1. La2RuMnO6 (No. 225): AM05 (remark: another spin order may be lower) magnetic moment 3.95 μB per formula unit
2. Na3IrF6 (R-3): r²SCAN+rVV10 magnetic moment 0.00 μB/formula unit
3. PuRhGa (P-62m): HISS (remark: not the ground state) net moment per formula unit 5.28 μB
4. CuCrF4 (No. 65): DFT-PBE net moment per formula unit 3.0 μB
5. Hf8Ti15TaO48 (No. 8): DFT-r2SCAN (remark: the magnetic order is undecided) total spin moment 1.00 μB/formula unit
6. Mn4PbSb3 (No. 194): DFT-r2SCAN total magnetic moment per formula unit 14.81 μB
7. AcB4O6N (No. 31): DFT-r2SCAN net magnetic moment 0.00 μB/formula unit
8. AcAg4Tl (No. 216): DFT-r2SCAN total spin moment 0.00 μB/formula unit
9. VCr2Rh9 (P4/mmm): DFT-r2SCAN magnetic moment 0.00 μB per formula unit
10. Mn2Cu3 (No. 139): DFT-PBEsol (remark: another spin order may be lower) magnetic moment 7.35 μB per formula unit
11. OsTe2Br12 (C2/m): r²SCAN+rVV10 (remark: another spin order may be lower) net magnetic moment 2.00 μB/formula unit
12. YbCr2Si2 (I4/mmm): OFR2 (remark: 4f moments left out) net magnetic moment per formula unit 0.21 μB